{"compound": "hcp Hf", "space_group": "P63/mmc", "system": "at 4 GPa", "method": "PBEsol", "remark": "without LO-TO splitting", "top zone-centre optical mode [cm-1]": 118}
{"compound": "Mg7Ni5O12H3F3", "space_group": "No. 156", "method": "r²SCAN+U", "remark": "the magnetic order is undecided", "net magnetic moment μ [μB/atom]": 0.00}
{"compound": "hexagonal GaInO3", "space_group": "No. 194", "system": "at 3 GPa", "method": "PET-MAD-S 1.6+D3(BJ) (machine-learned potential)", "mean κ_lat (T = 300 K) [W/m-K]": 26.96, "lattice thermal conductivity perpendicular to the c axis at 300 K [W/m-K]": 28.20, "c-axis κ_lat at 300 K [W/m-K]": 24.48, "average lattice thermal conductivity of the isotopically pure crystal at 300 K [W/m-K]": 27.10}
{"compound": "platinum (Pt)", "system": "+1.2% shear strain between [110] and [001]", "method": "PET-OMat-S (machine-learned potential)", "elastic strain energy [meV atom⁻¹]": 0.559, "shear stress component [GPa]": 0.960}